DFT results

Crystal & Symmetry & Case & Method & Remark & Result \\
\hline
Ge$_{4}$SeS$_{3}$ & P-1 & Ga incorporated on the Ge sublattice, on the 2i (0.38, 0.25, 0.88) site & r2SCAN+rVV10 with HSE06 band edges & - & zero-phonon line for electron capture in charge state 0 1.08 eV \\
BeZn$_{3}$Se$_{4}$ & I-42m & Zn vacancy defect, 2a (0, 0, 0) & r2SCAN with HSE06 band edges & - & zero-phonon line for electron capture in charge state -1 1.87 eV; relaxation energy for electron capture in charge state -1 0.35 eV; average phonon energy for electron capture in charge state -1 35 meV; lower-bound estimate of the Huang–Rhys parameter S for electron trapping in charge state -1 10.0; configuration-coordinate crossing-point barrier for electron capture by the -1 charge state 1.66 eV; emission peak energy for radiative electron capture in charge state -1 1.52 eV \\
CdHgS$_{2}$ & Pna2$_{1}$ & native S interstitial & r2SCAN+rVV10 with HSE06 band edges & - & zero-phonon line for electron capture in charge state +1 0.76 eV; relaxation energy for electron capture in charge state +1 0.39 eV; average phonon energy for electron capture in charge state +1 35 meV; lower-bound estimate of the Huang–Rhys parameter S for electron trapping in charge state +1 11.0; configuration-coordinate crossing-point barrier for electron capture by the +1 charge state 0.09 eV; emission peak energy for radiative electron capture in charge state +1 0.37 eV \\
sulvanite-type VCu$_{3}$Se$_{4}$ & - & native Se interstitial & r2SCAN with HSE06 band edges & - & 0–0 transition energy for hole capture starting from charge state -1 1.13 eV; Franck–Condon shift for hole capture at charge -1 0.08 eV; PL peak position for radiative hole capture by the -1 charge state 1.06 eV; luminescence band width at room temperature for capture of a hole by the defect with charge -1 0.15 eV \\
beta-GeSe$_{2}$ & - & As incorporated on the Se sublattice, atomic position 4e: 0.43, 0.17, 0.4 & r2SCAN+rVV10 with HSE06 band edges & - & 0–0 transition energy for hole capture starting from charge state -1 1.32 eV; Franck–Condon shift for hole capture at charge -1 0.27 eV; ⟨ħω⟩ (h⁺ capture, initial q = -1) 24 meV; classical hole capture barrier from the configuration coordinate diagram (initial charge -1) 1.04 eV; PL peak position for radiative hole capture by the -1 charge state 1.06 eV; luminescence band width at room temperature for capture of a hole by the defect with charge -1 0.29 eV \\
Sb$_{4}$P$_{6}$Se$_{18}$ & P2$_{1}$/c & P vacancy defect, atomic position 4e: 0.25, 0.65, 0.69 & r2SCAN+rVV10 with HSE06 band edges & - & zero-phonon line for electron capture in charge state 0 1.21 eV; relaxation energy for electron capture in charge state 0 0.60 eV; average phonon energy for electron capture in charge state 0 17 meV; lower-bound estimate of the Huang–Rhys parameter S for electron trapping in charge state 0 36.6; configuration-coordinate crossing-point barrier for electron capture by the 0 charge state 0.15 eV; emission peak energy for radiative electron capture in charge state 0 0.61 eV \\
SnZnAsP & I2$_{1}$2$_{1}$2$_{1}$ & As vacancy defect & r2SCAN with HSE06 band edges & further charges may be stable & 0–0 transition energy for hole capture starting from charge state -1 0.69 eV; Franck–Condon shift for hole capture at charge -1 0.16 eV; ⟨ħω⟩ (h⁺ capture, initial q = -1) 18 meV; lower limit on the Huang–Rhys factor for hole capture by a center of charge -1 9.1; classical hole capture barrier from the configuration coordinate diagram (initial charge -1) 0.42 eV; PL peak position for radiative hole capture by the -1 charge state 0.52 eV \\
ScAcF$_{6}$ & R-3 & F vacancy defect & r2SCAN with HSE06 band edges & - & 0–0 transition energy for hole capture starting from charge state 0 7.26 eV; Franck–Condon shift for hole capture at charge 0 1.79 eV; ⟨ħω⟩ (h⁺ capture, initial q = 0) 41 meV; classical hole capture barrier from the configuration coordinate diagram (initial charge 0) 4.20 eV; PL peak position for radiative hole capture by the 0 charge state 5.48 eV; luminescence band width at room temperature for capture of a hole by the defect with charge 0 0.78 eV \\
BiSr$_{4}$I$_{5}$ & C2/m & Te incorporated on the I sublattice, on the 4i (0.33, 0, 0.15) site & r2SCAN+rVV10 with HSE06 band edges & further charges may be stable & zero-phonon line for electron capture in charge state 0 1.51 eV; relaxation energy for electron capture in charge state 0 0.31 eV; average phonon energy for electron capture in charge state 0 14 meV; lower-bound estimate of the Huang–Rhys parameter S for electron trapping in charge state 0 22.5; configuration-coordinate crossing-point barrier for electron capture by the 0 charge state 1.16 eV; emission peak energy for radiative electron capture in charge state 0 1.20 eV \\
TiSe$_{2}$O$_{6}$ & P2$_{1}$/c & N incorporated on the O sublattice, atomic position 4e: 0.26, 0.16, 0.17 & r2SCAN with HSE06 band edges & further charges may be stable & zero-phonon line for electron capture in charge state 0 2.34 eV; relaxation energy for electron capture in charge state 0 1.19 eV; average phonon energy for electron capture in charge state 0 60 meV; lower-bound estimate of the Huang–Rhys parameter S for electron trapping in charge state 0 19.9; configuration-coordinate crossing-point barrier for electron capture by the 0 charge state 0.28 eV; emission peak energy for radiative electron capture in charge state 0 1.15 eV \\
ceria (CeO2) & Fm-3m & interstitial O & r2SCAN with HSE06 band edges & further charges may be stable & 0–0 transition energy for hole capture starting from charge state -2 1.87 eV; Franck–Condon shift for hole capture at charge -2 0.56 eV; ⟨ħω⟩ (h⁺ capture, initial q = -2) 42 meV; lower limit on the Huang–Rhys factor for hole capture by a center of charge -2 13.4; PL peak position for radiative hole capture by the -2 charge state 1.31 eV \\
SiSeS & Cmmm & F incorporated on the Se sublattice & r2SCAN+rVV10 with HSE06 band edges & - & zero-phonon line for electron capture in charge state +1 1.89 eV; relaxation energy for electron capture in charge state +1 0.76 eV; average phonon energy for electron capture in charge state +1 28 meV; lower-bound estimate of the Huang–Rhys parameter S for electron trapping in charge state +1 27.2; configuration-coordinate crossing-point barrier for electron capture by the +1 charge state 0.42 eV; emission peak energy for radiative electron capture in charge state +1 1.13 eV \\
monoclinic Ti$_{3}$Bi$_{4}$O$_{12}$ & - & Pb incorporated on the Bi sublattice, 2a (0.45, 0.25, 0.74) & r2SCAN with HSE06 band edges & - & zero-phonon line for electron capture in charge state 0 2.98 eV; relaxation energy for electron capture in charge state 0 0.86 eV; average phonon energy for electron capture in charge state 0 57 meV; lower-bound estimate of the Huang–Rhys parameter S for electron trapping in charge state 0 15.0; configuration-coordinate crossing-point barrier for electron capture by the 0 charge state 1.30 eV; emission peak energy for radiative electron capture in charge state 0 2.12 eV \\
YSbS3 & P21/m & Y vacancy & r2SCAN+rVV10 with HSE06 band edges & further charges may be stable & zero-phonon line for electron capture in charge state +3 1.21 eV; relaxation energy for electron capture in charge state +3 0.95 eV; average phonon energy for electron capture in charge state +3 15 meV; lower-bound estimate of the Huang–Rhys parameter S for electron trapping in charge state +3 63.5; configuration-coordinate crossing-point barrier for electron capture by the +3 charge state 0.02 eV \\
Be$_{2}$ZnS$_{3}$ & Fdd2 & S-on-Zn antisite & r2SCAN with HSE06 band edges & - & 0–0 transition energy for hole capture starting from charge state -1 2.32 eV; Franck–Condon shift for hole capture at charge -1 1.23 eV; ⟨ħω⟩ (h⁺ capture, initial q = -1) 24 meV; lower limit on the Huang–Rhys factor for hole capture by a center of charge -1 50.3; classical hole capture barrier from the configuration coordinate diagram (initial charge -1) 0.24 eV; PL peak position for radiative hole capture by the -1 charge state 1.09 eV \\
SnMg$_{2}$S$_{4}$ & Pnma & Sn-on-Mg antisite, 4a (0, 0, 0) & r2SCAN with HSE06 band edges & further charges may be stable & zero-phonon line for electron capture in charge state +2 1.71 eV; relaxation energy for electron capture in charge state +2 0.52 eV; average phonon energy for electron capture in charge state +2 35 meV; lower-bound estimate of the Huang–Rhys parameter S for electron trapping in charge state +2 15.1; configuration-coordinate crossing-point barrier for electron capture by the +2 charge state 0.68 eV; emission peak energy for radiative electron capture in charge state +2 1.19 eV \\
clinopyroxene CaZnGe2O6 & C2/c & Sb on Ge's site & r2SCAN with HSE06 band edges & further charges may be stable & 0–0 transition energy for hole capture starting from charge state -1 3.39 eV; Franck–Condon shift for hole capture at charge -1 1.24 eV; ⟨ħω⟩ (h⁺ capture, initial q = -1) 53 meV; lower limit on the Huang–Rhys factor for hole capture by a center of charge -1 23.5; PL peak position for radiative hole capture by the -1 charge state 2.16 eV \\
HfCa$_{2}$O$_{4}$ & Pbam & Nb incorporated on the Hf sublattice & r2SCAN with HSE06 band edges & - & 0–0 transition energy for hole capture starting from charge state 0 3.77 eV; Franck–Condon shift for hole capture at charge 0 1.23 eV; ⟨ħω⟩ (h⁺ capture, initial q = 0) 66 meV; lower limit on the Huang–Rhys factor for hole capture by a center of charge 0 18.6; PL peak position for radiative hole capture by the 0 charge state 2.53 eV \\
Cu2HfTe3 & C2/m & interstitial H & r2SCAN with HSE06 band edges & - & zero-phonon line for electron capture in charge state 0 0.39 eV; relaxation energy for electron capture in charge state 0 0.18 eV; average phonon energy for electron capture in charge state 0 82 meV; configuration-coordinate crossing-point barrier for electron capture by the 0 charge state 0.06 eV \\
diamond (C) & - & interstitial Cu atom & r2SCAN with HSE06 band edges & - & 0–0 transition energy for hole capture starting from charge state 0 3.31 eV; Franck–Condon shift for hole capture at charge 0 0.33 eV; ⟨ħω⟩ (h⁺ capture, initial q = 0) 85 meV; classical hole capture barrier from the configuration coordinate diagram (initial charge 0) 6.66 eV; PL peak position for radiative hole capture by the 0 charge state 2.98 eV; luminescence band width at room temperature for capture of a hole by the defect with charge 0 0.41 eV \\
Cu2ScInO4 & P-3m1 & interstitial H & r2SCAN with HSE06 band edges & - & 0–0 transition energy for hole capture starting from charge state 0 1.13 eV; Franck–Condon shift for hole capture at charge 0 0.31 eV; PL peak position for radiative hole capture by the 0 charge state 0.83 eV; luminescence band width at room temperature for capture of a hole by the defect with charge 0 0.37 eV \\
CdAg$_{2}$O$_{4}$ & I4$_{1}$/a & Co incorporated on the Cd sublattice & r2SCAN with HSE06 band edges & further charges may be stable & 0–0 transition energy for hole capture starting from charge state 0 1.34 eV; Franck–Condon shift for hole capture at charge 0 0.20 eV; ⟨ħω⟩ (h⁺ capture, initial q = 0) 37 meV; lower limit on the Huang–Rhys factor for hole capture by a center of charge 0 5.6; classical hole capture barrier from the configuration coordinate diagram (initial charge 0) 1.56 eV; PL peak position for radiative hole capture by the 0 charge state 1.13 eV \\
delafossite ScCuO$_{2}$ & R-3m & O vacancy defect & r2SCAN with HSE06 band edges & further charges may be stable & zero-phonon line for electron capture in charge state +1 2.41 eV; relaxation energy for electron capture in charge state +1 0.55 eV; average phonon energy for electron capture in charge state +1 39 meV; lower-bound estimate of the Huang–Rhys parameter S for electron trapping in charge state +1 14.3; configuration-coordinate crossing-point barrier for electron capture by the +1 charge state 1.56 eV; emission peak energy for radiative electron capture in charge state +1 1.86 eV \\
MgTa2O6 & P42/mnm & Ti on Ta's site & r2SCAN with HSE06 band edges & further charges may be stable & zero-phonon line for electron capture in charge state 0 3.79 eV; relaxation energy for electron capture in charge state 0 1.35 eV; average phonon energy for electron capture in charge state 0 54 meV; lower-bound estimate of the Huang–Rhys parameter S for electron trapping in charge state 0 25.1; configuration-coordinate crossing-point barrier for electron capture by the 0 charge state 1.10 eV; emission peak energy for radiative electron capture in charge state 0 2.44 eV \\